Calculated properties

Calculations on orthorhombic La₅NiTe₂ (Pbam) with DFT (PBEsol) yield a unit cell volume of 465.3 Å³ and a number of atoms in the cell of 16. With DFT (r2SCAN), we obtain for cubic Nb₆PdRh (Pm3̄) a conventional cell volume of 137.4 Å³ and a number of atoms in the cell of 8. Calculations on tetragonal Cd₄SSe₂Te (P4̄m2) with PBEsol+D3 yield a conventional cell volume of 224.1 Å³ and a number of formula units Z of 1. Calculations on monoclinic La₄S₂SeSn (P2/m) with r2SCAN+rVV10 yield a unit cell volume (Z = 1) of 228.1 Å³ and a volume per atom of 28.51 Å³. Calculations on rhombohedral Na₂Nb₄O₁₁ (R3̄c) with r2SCANh yield a unit cell volume (hexagonal axes, Z = 6) of 1219 Å³. With DFT (r2SCAN), we obtain for CePtSi (I41md) a unit cell volume (12 atoms) of 249.0 Å³ and a volume per atom of 20.75 Å³. With DFT (r2SCAN), we obtain for LuSi (Cmcm) a volume of the conventional unit cell of 158.6 Å³, a number of formula units Z of 4 and a volume per atom of 19.83 Å³. With r2SCAN+D3(BJ), we obtain for monoclinic IrS₄Sn (P2/m) a unit cell volume (6 atoms) of 115.3 Å³ and a volume per atom of 19.22 Å³. Calculations on ZrSiO4 (P-4m2) with MACE-MPA-0 (machine-learned potential) yield a cell volume V of 63.75 Å³ and a number of formula units Z of 1. Calculations on trigonal Co₃HfZr₂ (P3̄m1) with DFT (r2SCAN) (remark: doubtful) yield a unit-cell volume of 195.8 Å³ and a number of atoms in the cell of 12. Calculations on orthorhombic Ge₂Si₂TiZr (F222) with DFT (PBEsol) yield a conventional cell volume of 380.5 Å³ and a number of formula units Z of 4. With vdW-DF-cx, we obtain for hexagonal BN (P6̄m2) a unit-cell volume (Z = 2) of 34.21 Å³. With MEAM (force field), we obtain for L12 Ni₃Ti a cell volume of 47.96 Å³, a number of formula units Z of 1 and a volume per atom of 11.99 Å³. With PET-MAD-S 1.6 (machine-learned potential), we obtain for rhombohedral As₂BeK₂Rb₂ (R3̄m) a unit cell volume (hexagonal axes) of 761.4 Å³, a number of formula units Z of 3 and a volume per atom of 36.26 Å³. Calculations on CdZn3O4 (Amm2) with PET-OMat-S+D3(BJ) (machine-learned potential) yield a unit cell volume (16 atoms) of 220.2 Å³. Calculations on monoclinic NbSSe₂Te₃Zr₂ (Cm) with r2SCAN+D3(BJ) yield a volume of the unit cell of 478.8 Å³ and a number of formula units Z of 2. With rVV10, we obtain for trigonal Pd₃S₈Ta₂ (P3̄m1) a unit cell volume of 322.7 Å³ and a number of atoms in the cell of 13. Calculations on cubic Rh₂Se₄Zn (Fd3̄m) with DFT (r2SCAN) yield a unit cell volume (Z = 8) of 1142 Å³ and a volume per atom of 20.40 Å³. Calculations on cubic AgF₆I (Fm3̄m) with SCAN yield a cell volume (Z = 4) of 665.0 Å³. With PBE+U, we obtain for triclinic FeMn₂O₆V (P1̄) a conventional cell volume of 209.2 Å³ and a number of formula units Z of 2. With PET-OMat-S (machine-learned potential), we obtain for rhombohedral GaInS₃ (R3c) a cell volume (hexagonal axes) of 624.6 Å³ and a number of formula units Z of 6. Calculations on tetragonal CaHgMo₄O₁₆Sr₂ (P4̄) with r2SCAN+rVV10 yield a volume of the conventional unit cell of 325.7 Å³ and a number of formula units Z of 1. Calculations on cubic CaMgNi₄ (F4̄3m) with DFT (r2SCAN) yield a unit cell volume of 335.0 Å³ and a number of formula units Z of 4. Calculations on Pb2SiC (R3m) with MACE-MPA-0 (machine-learned potential) (remark: doubtful: it relaxed to a cell whose proportions differ from the given one's by over 8%) yield a unit-cell volume (hexagonal axes) of 312.0 Å³ and a number of atoms in the cell of 12. With r2SCAN+U, we obtain for monoclinic HfNi₃O₅ (Cm) a unit-cell volume (Z = 2) of 190.4 Å³. With r2SCAN+rVV10, we obtain for triclinic K₂O₅SSe (P1) a volume of the unit cell (Z = 1) of 160.1 Å³. With hybrid DFT (HSE06), we obtain for tetragonal Al₄Bi₃Sb (I4mm) (remark: doubtful: it relaxed to a cell whose proportions differ from the given one's by over 8%) a conventional cell volume of 494.3 Å³ and a number of formula units Z of 2. With DFT (PBEsol), we obtain for Nb6Mo5Co (Immm) a unit cell volume (Z = 2) of 381.9 Å³ and a volume per atom of 15.91 Å³. With hybrid DFT (HSE06), we obtain for rhombohedral Mg₂₃Mo₈O₄₈Os (R3) a unit cell volume (hexagonal axes, 240 atoms) of 2510 Å³. Calculations on AgAuBr2Cl2 (C2/c) with vdW-DF3-opt2 yield a volume of the conventional unit cell of 615.8 Å³, a number of atoms in the cell of 24 and a volume per atom of 25.66 Å³. Calculations on monoclinic CoPdPt₂Si₄ (Pm) with DFT-LDA yield a unit-cell volume (Z = 1) of 109.6 Å³ and a volume per atom of 13.70 Å³. With SevenNet-0 (machine-learned potential), we obtain for tetragonal Ag₂BeI₄ (I4̄2m) a cell volume of 525.7 Å³ and a number of formula units Z of 2.